Computed values

* InZnTi₄C₂ (space group P6̄m2): DFT (r2SCAN) lowest optical phonon frequency at Γ (imaginary shown as negative) 75.58 cm-1
* Pd₂Nb₅Ta₂ (space group P1̄): DFT (r2SCAN) enthalpy of formation -0.14 eV atom⁻¹
* ReTl₂Br₂F₄ (space group C2/m): hybrid DFT (HSE06) theoretical band-gap energy 3.15 eV
* AuGeF₆ (space group P1̄): r²SCAN+rVV10 exfoliation energy 21.7 meV Å⁻², exfoliation energy per atom 70 meV per atom, interlayer binding energy without relaxation of the isolated layer 26.3 meV Å⁻²
* BaSr4N2Se2 (space group C2/m): DFT (r2SCAN) volumetric mass density 4.532 g/cm3, mean nearest-neighbour (NN) spacing 2.673 Å, lattice constant a 14.18 Å, unit-cell edge length b 5.226 Å, β (conventional cell) 124.6 degrees, ⟨d⟩ from the Se site to its 7 NNs 3.222 Å
* LiF(100)/NaMgAs(001) junction: r²SCAN+rVV10 ideal work of separation 0.295 J/m^2, shortest interatomic distance across the interface 2.55 Å, interface dipole (ID) -0.226 eV
* Sn₂Cs₃Br₃Cl₄ (space group Immm): r²SCAN+rVV10 enthalpy of formation -1.65 eV atom⁻¹
* BaMgBiH (space group P3m1): r²SCAN+rVV10 rigidity modulus 24.8 GPa, Young's modulus of elasticity 60.0 GPa, Poisson's ratio σ 0.21, volumetric mass density 5.85 g/cm3, bulk modulus of elasticity 32.0 GPa, universal elastic anisotropy index 1.0
* Ni₂Co₃La₈ (space group C2/m): DFT (r2SCAN) ρλ along the worst axis 33.5 ×10⁻¹⁶ Ω m²
* Ti₃GeC(010) slab (space group Cmcm), top layer half a plane of Ge, then 2 Ti: DFT (r2SCAN) surface energy σ 2.06 J/m^2
* In₂Ba₅Sb (space group I4/mcm): DFT (r2SCAN) net magnetic moment μ 0.27 μ_B/atom
* P-3m1 Sc2C(0001) on Fm-3m LiF(100): r²SCAN+rVV10 with HSE06 band edges (remark: this method failed a lab check: a barrier's change between two metals on one substrate) n-type SBH 3.67 eV, p-type SBH 8.18 eV
* Sc2Ru5InSi2 (space group P4/mbm): DFT (r2SCAN) Drude plasma frequency 3.27 eV, Fermi velocity v_F (rms) 3.24 ×10⁵ m/s, ρ_0λ product 17.1 ×10⁻¹⁶ Ω m², ħω_p,min 2.19 eV, largest intraband plasma frequency 4.74 eV, product of resistivity and electron mean free path along the most favourable axis 9.00 ×10⁻¹⁶ Ω m²
* Ta₂Sn₂Pb₄O₁₃ (space group Imm2): DFT (r2SCAN) effective hole mass parallel to a 0.75 m0, b-axis hole effective mass 5.8 m0, c-axis hole effective mass 16 m0
* two-layer pseudowollastonite (calcium metasilicate) (space group C2/c): evGW0@r²SCAN theoretical largest E_g near the Fermi energy 7.605 eV, theoretical occupied-unoccupied gap 7.605 eV
* In₄CdP₄Se (space group R3m), Cd_In defect, Wyckoff 3a (0, 0, 0.59), at the chemical potential limit that most favors the defect: r²SCAN+rVV10 with HSE06 band edges energy of defect formation with the Fermi level at the gap centre 0.18 eV
* Mn₃V₆TiZr₂ (space group Immm), uniaxial strain ∥ [001]: -1%: DFT (r2SCAN) maximum first-shell bond length around vanadium 3.189 Å, mean strain normal to the load axis 0.324 %
* BaSrAuGeSi2 (space group Fmmm): DFT (r2SCAN) average Bader charge of Ba 1.28 e, average Bader charge of Sr 1.40 e, average Bader charge of Au -1.15 e, average Bader charge of Ge -0.81 e, average Bader charge of Si -0.36 e
* fluorite-type platinum dialuminide, uniaxial strain ∥ [001]: -2.4%: MEAM (force field) lowest optical phonon frequency at Γ (imaginary shown as negative) 332.6 cm-1
* Cu₃YTe₃ (space group Pnnm): DFT (r2SCAN) m_e*[001] 0.43 m0, electron effective mass along b 0.56 m0, electron effective mass along the a axis 0.64 m0
* BaFeB₂O₆ (space group P1̄): r²SCAN+U Ba 5p electron count per atom (filled states) 5.9, normalized first moment of the occupied Ba 5p projected density of states about the VBM -10.35 eV, Fe 3d electron count per atom (filled states) 5.6, normalized first moment of the occupied Fe 3d projected density of states about the VBM -5.78 eV, B 2p electron count per atom (filled states) 1.0, normalized first moment of the occupied B 2p projected density of states about the VBM -4.40 eV
* TiTe₄ (space group P4/mcc): DFT (r2SCAN) free-carrier plasma frequency 2.0 eV, RMS Fermi speed 0.38 ×10⁶ m/s, spin-summed Fermi-level DOS 0.31 per eV per atom, EPC constant λ 0.28, electron-phonon coupling parameter for transport 0.33, median phonon energy weighted by α_tr²F(ω)/ω 11 meV
* Ga₄In₃Zn₂ (space group P1̄): DFT (r2SCAN) rigidity modulus 11.0 GPa, Young's modulus of elasticity 30.3 GPa, Poisson's ratio σ 0.38, volumetric mass density 6.49 g/cm3, bulk modulus of elasticity 38.7 GPa, universal elastic anisotropy index 5.5
* Ir(100)/HfIr₃(100) junction, coincidence cell 2: r²SCAN+rVV10 ideal work of separation 7.34 J/m^2, shortest interatomic distance across the interface 2.78 Å, work function difference (Ir minus HfIr₃) 0.807 eV
* n = 2 Ruddlesden–Popper Ti₂Sr₃O₇, vanadium replacing Ti: r²SCAN with HSE06 band edges zero-phonon energy for hole capture at a centre of charge 0 2.28 eV, relaxation energy for hole capture in charge state 0 0.78 eV, mean phonon energy of the q → q + 1 hole-capture transition with q = 0 85 meV, luminescence band maximum for radiative capture of a hole by the defect with charge 0 1.50 eV
* BiRhCa(100) slab (space group Pnma): r²SCAN+rVV10 work function 4.10 eV
* Sn₂In₂Te₅ (space group C2/m): r²SCAN+rVV10 average Bader charge of In 0.81 e, average Bader charge of Sn 0.72 e, average Bader charge of Te -0.61 e
* AmAt₃ (space group R3̄): r²SCAN+rVV10 magnetisation μ_0M 0.38 T, spin polarization P at the Fermi energy 100 %
* IrInLaO₆ (space group P3̄1c): DFT (r2SCAN) bulk-to-shear modulus ratio 2.87, longitudinal wave velocity 5.23 km s⁻¹, v_t 2.55 km s⁻¹, average sound velocity 2.87 km s⁻¹, T_D 352 K, minimum phonon thermal conductivity 0.98 W/m-K
* K6PdH2 (space group P-3m1): r²SCAN+rVV10 (remark: the magnetic order is undecided) maximum local moment m_max 0.03 μ_B, magnetisation μ_0M 0.01 T, magnitude of the spin polarization at the Fermi level 4 %
* AgPt₂Mn (space group P2/m), Au_Pt defect, 1/16 substitution: DFT (r2SCAN) lattice constant a 2.826 Å, unit-cell edge length b 2.826 Å, lattice parameter c 7.786 Å, mean dopant-site bond length (CN = 12) 2.824 Å, per-atom volume change ΔV/V_0 0.606 %
* Al₂CuPd (space group Fm3̄m): rSCAN DOS within ~0.2 eV of E_F 0.195 states/eV per atom, average v_F 12.52 10⁵ m/s